Simulation summary

r2SCAN meta-GGA gives BaPd₂Ga (Pmmn) a unit cell volume (8 atoms) of 189.3 Å³ and a volume per atom of 23.66 Å³. r2SCAN meta-GGA gives Ca₃NbO₅ (P-1) a unit cell volume of 250.2 Å³ and a number of formula units Z of 2. r2SCAN meta-GGA predicts that HfCrAs₂ (P-3m1) has a unit cell volume of 73.96 Å³ and a number of formula units Z of 1. r2SCAN meta-GGA predicts that filled skutterudite Co₄SnSb₁₂ has a unit-cell volume (Z = 2) of 763.0 Å³. DFT (PBEsol) gives ordered In₀.₅Ga₀.₅Sb₀.₇₅As₀.₂₅ (P3m1) a volume of the conventional unit cell of 240.3 Å³ and a number of atoms in the cell of 8. r2SCAN+U gives AcBi2NiReO9 (P21) a unit-cell volume of 393.7 Å³, a number of atoms in the cell of 28 and a volume per atom of 14.06 Å³. r2SCAN meta-GGA gives Cs₂NaAlF₆ (Fm-3m) a unit-cell volume (40 atoms) of 635.6 Å³. vdW-DF2 gives Th₃N₄ (R-3m) a volume of the conventional unit cell (hexagonal axes, Z = 3) of 383.7 Å³. HSE06 hybrid DFT gives TlGeP (P3m1) a unit cell volume of 155.2 Å³, a number of formula units Z of 2 and a volume per atom of 25.86 Å³. AM05 gives CdHgTe2 (P-4m2) a unit cell volume of 139.5 Å³ and a number of formula units Z of 1. PET-OMAD-S (machine-learned potential) gives hcp Ag (P63/mmc) a unit cell volume (2 atoms) of 33.28 Å³. r2SCAN meta-GGA gives Ba2CaSrNb2O9 (P-3m1) a unit-cell volume of 229.4 Å³, a number of atoms in the cell of 15 and a volume per atom of 15.29 Å³. PET-OMat-S (machine-learned potential) predicts that SnGe (F-43m) has a unit cell volume (8 atoms) of 240.0 Å³. DFT (PBEsol) gives Al7P4Sb3 (R3m) a unit cell volume (hexagonal axes) of 1008 Å³ and a number of atoms in the cell of 42. PET-OMat-S (machine-learned potential) predicts that AgBiSe₂ (I4₁/amd) has a unit cell volume of 406.9 Å³ and a number of formula units Z of 4. r2SCAN+U predicts that CoPtCrO6 (C2/c) has a unit cell volume (36 atoms) of 364.0 Å³. r2SCAN meta-GGA predicts that Ag2BiAsSe4 (Imma) has a unit cell volume of 743.7 Å³ and a number of atoms in the cell of 32. r2SCAN meta-GGA predicts that CsKSeF₆ (P312) has a conventional cell volume (9 atoms) of 203.4 Å³. DFT (PBEsol) predicts that Ir₂AuZn₃ (P4/mmm) has a unit cell volume (Z = 1) of 83.75 Å³. r2SCAN meta-GGA predicts that Mg₂Pd₄SnSb (R-3m) has a cell volume V (hexagonal axes, Z = 3) of 405.4 Å³. AM05 predicts that Ni₄Se₃O (I-42m) has a cell volume of 240.2 Å³, a number of atoms in the cell of 16 and a volume per atom of 15.01 Å³. PET-OMAD-S (machine-learned potential) gives Ru₂N (R-3m) a cell volume V (hexagonal axes, 9 atoms) of 97.17 Å³ and a volume per atom of 10.80 Å³. r2SCAN+rVV10 predicts that CuSe (P4/nmm) has a unit cell volume of 75.40 Å³, a number of atoms in the cell of 4 and a volume per atom of 18.85 Å³. r2SCAN meta-GGA gives NaTl3 (P63/mmc) a unit cell volume (8 atoms) of 225.5 Å³ and a volume per atom of 28.19 Å³. r2SCAN meta-GGA predicts that Ga₂AsN (Cm) has a volume of the unit cell of 389.0 Å³ and a number of formula units Z of 6. DFT (PBEsol) gives LaCo₂GeP (I4mm) a unit-cell volume of 157.2 Å³ and a number of formula units Z of 2. r2SCAN+rVV10 gives Heusler Ni₂MnSn (Fm-3m) a cell volume of 215.5 Å³, a number of atoms in the cell of 16 and a volume per atom of 13.47 Å³. DFT (PBEsol) predicts that CrF₂ (P2₁/c) has a conventional cell volume of 78.00 Å³ and a number of formula units Z of 2. DFT (PBEsol) gives BSb3N (P321) a volume of the conventional unit cell of 1343 Å³ and a number of formula units Z of 12. optB88-vdW predicts that pre-perovskite PbTiO₃ (I4/m) has a cell volume of 602.6 Å³ and a number of formula units Z of 8. r2SCAN+rVV10 predicts that PtCoCuAl₂ (Cm) has a unit cell volume of 141.3 Å³ and a number of atoms in the cell of 10. DFT-LDA predicts that PbBi2S4 (R-3m) has a cell volume V (hexagonal axes) of 520.0 Å³ and a number of atoms in the cell of 21.